DFT results

* BiSe2 (space group C2/m, no. 12), holes: r2SCAN+SOC (remark: The undoped crystal's own electrons and holes change the coefficient by 10 μV/K or more up to 10¹⁸ per cm³ at 600 K and up to 10¹⁹ at 900 K, and the second set's often at heavier doping and lower temperature too. Those values hang on the gap, and on giving electrons and holes the same relaxation time. r2SCAN usually makes a gap too narrow. HSE06 gives these bands a gap of 0.70 eV) peak τ-scaled power factor σS²/τ at 300 K 11 ×10¹⁰ W/(m K² s), peak τ-scaled power factor σS²/τ at 600 K 32 ×10¹⁰ W/(m K² s), peak τ-scaled power factor σS²/τ at 900 K 50 ×10¹⁰ W/(m K² s)
* tetragonal BiOI (space group P4/nmm), holes: r2SCAN+SOC peak τ-scaled power factor σS²/τ at 300 K 35 ×10¹⁰ W/(m K² s), peak τ-scaled power factor σS²/τ at 600 K 67 ×10¹⁰ W/(m K² s), peak τ-scaled power factor σS²/τ at 900 K 82 ×10¹⁰ W/(m K² s)